Calculated properties

crystal  symmetry  system  functional  remark  result
MgIrSn₂  Cmcm  -  PET-OMat-S (machine-learned potential)  without LO-TO splitting  highest optical phonon frequency at Γ 217 cm^-1
CaCu₄In  F4̄3m  -  r2SCAN meta-GGA  -  compression modulus 98 GPa
Ca₂LaAgCu₂O₆  P4/mmm  -  r2SCAN meta-GGA  -  shear modulus μ 50 GPa; tensile modulus 133 GPa
Mg₂HfPd₃  P4/mmm  -  r2SCAN meta-GGA  -  ωp 5.97 eV; root mean square (RMS) electron velocity on the Fermi surface 6.98 ×10⁵ m/s; ρλ 10.0 ×10⁻¹⁶ Ω m²; ωp,min 5.78 eV; maximum Drude plasma frequency 6.34 eV; ρλ along the most favorable axis 8.48 ×10⁻¹⁶ Ω m²
melt-quenched amorphous aluminum hafnium oxynitride (Hf/(Al+Hf) = 0.14, N/(N+O) = 0.26)  -  -  r²SCAN with HSE06's shift  a learned potential made the glass  theoretical Tauc bandgap Eg 4.435 eV; n at 633 nm 1.883
Ra₂CuPoO₆  I4/mmm  -  HSE06 hybrid DFT  -  theoretical Eg^dir 0.87 eV; theoretical Eg^SOC 0.88 eV
Zr₃Sn  P6₃/mmc  -  PET-OMAD-S (machine-learned potential)  -  frequency of the lowest Γ-point optical mode (negative values denote imaginary frequencies) 69.86 cm^-1
Nd₇S₆Cl₉  P2/c  -  HSE06 hybrid DFT  4f levels left out  theoretical Eg^dir 2.99 eV
BaSrHf2O6  R3  at 5 GPa  GGA-PBEsol  without LO-TO splitting  highest optical phonon frequency at Γ 690 cm^-1
BaSrTiSe₄  P2₁/m  valence-band holes  HSE06 + spin-orbit coupling  -  highest power factor normalised by the relaxation time at 300 K 15 ×10¹⁰ W/(m K² s); highest power factor normalised by the relaxation time at 600 K 29 ×10¹⁰ W/(m K² s); highest power factor normalised by the relaxation time at 900 K 35 ×10¹⁰ W/(m K² s)
scheelite-type RbReO₄  -  -  r2SCAN meta-GGA  -  abs(CQ) for Re 130 MHz; maximum rhenium nuclear quadrupole resonance (NQR) frequency 38.9 MHz; EFG Vzz (O) 2.81 ×10²¹ V/m²; asymmetry parameter of the electric field gradient at O 0.13; abs(CQ) for O 1.74 MHz; maximum oxygen nuclear quadrupole resonance (NQR) frequency 0.520 MHz
leiteite ZnAs₂O₄  -  zinc antisite on the arsenic site (Zn_{As}), Wyckoff position 4e (0.01, 0.73, 0.09), at the chemical potential limit most favorable to the defect  r²SCAN+rVV10 with HSE06 band edges  further charges may be stable  formation energy with the Fermi level at midgap 1.58 eV
RuAsP  Pmn2₁  valence-band holes  HSE06 + spin-orbit coupling  -  highest power factor normalised by the relaxation time at 300 K 21 ×10¹⁰ W/(m K² s); highest power factor normalised by the relaxation time at 600 K 70 ×10¹⁰ W/(m K² s); highest power factor normalised by the relaxation time at 900 K 120 ×10¹⁰ W/(m K² s)
SrHg₂O₂Cl₂  P2₁/c  mercury vacancy (V_{Hg}), 4e site (0.4, 0.67, 0.37)  r²SCAN with HSE06 band edges  -  ZPL of the conduction-band-to-defect transition (initial charge state -1) 1.18 eV; dFC (electron capture, initial charge state -1) 0.75 eV; avg. phonon energy (e⁻ capture at q = -1) 28 meV; S (Huang–Rhys, lower bound) for e⁻ capture at q = -1 26.6; classical electron capture barrier for charge state -1 0.06 eV
La8ZnGa2  C2/m  -  r2SCAN meta-GGA  -  E_f -0.3 eV atom⁻¹
OsIr₃Al₄  Im3̄m  spin-orbit: if heavy  Ziman's formula (on r²SCAN's electron-phonon coupling, with PBEsol's spin-orbit correction)  -  temperature coefficient of the phonon-limited resistivity at 300 K (r2SCAN, with any spin-orbit correction) 0.398 % per K
Fe₇Al₂  P3̄m1  -  r2SCAN meta-GGA  -  ħω_p (intraband, unscreened) 5.39 eV; minimum unscreened plasma energy over polarizations 4.67 eV; lowest plasmon energy 16.95 eV; plasmonic quality factor −ε1/ε2 at 633 nm 0.20; solar absorptance αs (opaque) 38 %; VLT (10 nm film) 26 %
KTlI₂  R3m  -  GGA-PBEsol  -  direction-averaged hole mass mh (harmonic mean) 1.200 m0; G_Hill 5.74 GPa; Young's modulus E in the Hill approximation 15.23 GPa; elastic stiffness coefficient c11 18.62 GPa; elastic stiffness coefficient c12 10.48 GPa
CaPd₃O₄  Pm3̄n  -  r²SCAN + spin-orbit coupling  The undoped crystal's own electrons and holes change the coefficient by 10 μV/K or more up to 10²⁰ per cm³ at 300 K, up to 10²¹ at 600 K and up to 10²¹ at 900 K, and the second set's often at heavier doping and lower temperature too. Those values, of which some even have their sign reversed, hang on the overlap, and on giving electrons and holes the same relaxation time. r2SCAN can close a real gap  undoped thermopower S at 300 K with relaxation time inversely proportional to the DOS 8 μV K⁻¹; undoped thermopower S at 600 K with relaxation time inversely proportional to the DOS -42 μV K⁻¹; undoped thermopower S at 900 K with relaxation time inversely proportional to the DOS -61 μV K⁻¹
Ni₆CuGa₃  P2₁/m  -  r2SCAN meta-GGA  -  Ga 4p orbital occupancy per atom 2.5; occupied Ga 4p band centre relative to EF -4.48 eV
LiGaSnF₆  P312  -  r2SCAN meta-GGA  -  electron DOS effective mass 0.77 m0; NC (300 K) 1.7e+19 cm^-3; gap to the next-higher conduction band 1.18 eV; effective mass of holes 1.2 m0; hole DOS effective mass 1.8 m0; effective valence band density of states (300 K) 6.1e+19 cm^-3
Li₄CeCu₃F₁₂  Im3̄  -  r²SCAN+U  -  reflectivity (450 nm) 6 %; reflectivity (550 nm) 6 %; reflectivity (633 nm) 6 %; reflectivity (650 nm) 6 %
Cs₂BaCd₂Se₄  C2/m  -  GLLB-SC  -  theoretical direct gap Eg,dir 3.186 eV
Tl2UCl6  C2/m  -  r²SCAN+U  -  energy above the convex hull 10 meV/atom; calculated density 5.02 g/cm³